With HSE06 hybrid DFT, we obtain for SrZn2Ti2O7 (space group Imm2) a calculated E$_g$ (direct) of 4.84 eV and a calculated energy gap including spin-orbit interaction of 4.17 eV.
With HSE06 hybrid DFT, we obtain for O$_3$Rb$_2$Te (space group P-3, No. 147) a calculated E$_g$ (direct) of 4.95 eV.